DFT results

## triclinic Ni$_6$Pt$_5$ (space group No. 1)
DFT (r2SCAN) results
magnetic moment per formula unit: 6.97 μB

## CrP4O11 (space group P21/c)
r2SCAN+U results
magnetic moment per formula unit: 4.0 μB

## orthorhombic ThSn$_2$ (space group No. 63)
r2SCAN+rVV10 results
magnetic moment per formula unit: 0.00 μB

## tetragonal Sr$_2$NiN$_2$ (space group No. 139)
DFT (r2SCAN) results
magnetic moment per formula unit: 0.00 μB

## monoclinic RbCaTiBr$_6$ (space group No. 15)
r2SCAN+U+rVV10 results
magnetic moment per formula unit: 1.00 μB

## tetragonal Fe$_7$Ni$_5$ (space group No. 123)
DFT (r2SCAN) results
magnetic moment per formula unit: 23.11 μB

## C15 TaCo2 (space group Fd-3m)
OFR2 results
magnetic moment per formula unit: 0.66 μB

## hexagonal LiCr$_2$B$_6$ (space group No. 191)
DFT (r2SCAN) results
magnetic moment per formula unit: 0.00 μB

## Co3Ni3Cu (space group P63/m)
DFT-LDA results
magnetic moment per formula unit: 6.70 μB

## cubic Zr$_3$AlO (space group No. 221)
DFT (r2SCAN) results
remark: the magnetic order is undecided
magnetic moment per formula unit: 0.77 μB

## Ba3Mn2O5 (space group Immm)
hybrid DFT (HSE06) results
remark: not the ground state
magnetic moment per formula unit: 6.89 μB

## monoclinic Hf$_2$Te$_7$ (space group No. 11)
r2SCAN+D4 results
magnetic moment per formula unit: 0.00 μB